Simulation summary

amorphous As₀.₃₈Te₀.₁₅Se₀.₄₇; r²SCAN with HSE06's shift (remark: a learned potential made the glass); n (λ = 1550 nm) 3.092